First-principles data

WMo5 (C2/m); r2SCAN meta-GGA; conventional cell volume (12 atoms): 188.9 Å³